Formula & Space group & Functional & Remark & Energy relative to the composition-weighted average of BaSr$_3$O$_4$ and BaCa$_3$O$_4$ in their Cmmm forms [meV/atom] \\
\hline
BaSrCa$_2$O$_4$ & Cmmm & PBEsol+D3(BJ) & doubtful: the cell and its end members may not have kept one structure & 53.04 \\